Computed values

We ran AMSET without the carriers' screening of phonons (r²SCAN's bands fitted to HSE06's, with spin-orbit coupling) on Cu2O3 (Fdd2) (temperature: 900, bands: hse06, carriers: electrons, doping: 19) and found that its AMSET electron drift mobility at T = 900 K is 47 cm² V⁻¹ s⁻¹, its AMSET-calculated n-type mobility at 900 K along the axis with the second-highest mobility is 50 cm² V⁻¹ s⁻¹, its polar optical phonon (POP) fraction of intrinsic electron scattering at 900 K is 78 %, its polar optical phonon scattering rate of electrons in the pure crystal at 900 K is 23.1 per ps, its electron mobility at n = 10¹⁹ cm⁻³ and 900 K (AMSET) is 34 cm² V⁻¹ s⁻¹ and its n-type electrical conductivity from AMSET at a carrier density of 10¹⁹ cm⁻³ and T = 900 K is 54 S/cm.

When TlCuHfS3 (Cmcm) (temperature: 900, bands: hse06, carriers: electrons, doping: 19) is calculated with AMSET without the carriers' screening of phonons (r²SCAN's bands fitted to HSE06's, with spin-orbit coupling), the AMSET electron drift mobility at T = 900 K is 3 cm² V⁻¹ s⁻¹, the AMSET-calculated n-type mobility at 900 K along the axis with the second-highest mobility is 1 cm² V⁻¹ s⁻¹, the polar optical phonon (POP) fraction of intrinsic electron scattering at 900 K is 97 %, the polar optical phonon scattering rate of electrons in the pure crystal at 900 K is 638.5 per ps, the electron mobility at n = 10¹⁹ cm⁻³ and 900 K (AMSET) is 3 cm² V⁻¹ s⁻¹ and the n-type electrical conductivity from AMSET at a carrier density of 10¹⁹ cm⁻³ and T = 900 K is 5 S/cm.

We ran AMSET, without screening, in r²SCAN with spin-orbit coupling on CsZnAuSe2 (Cmme) (temperature: 900, carriers: electrons, doping: 19) and found that its AMSET electron drift mobility at T = 900 K is 6 cm² V⁻¹ s⁻¹, its AMSET-predicted Seebeck coefficient α at 900 K for 10¹⁹ cm⁻³ electron doping is -468 μV K⁻¹ and its AMSET-calculated power factor (PF) at 900 K, maximised over electron concentration is 10.1 μW/(cm K²).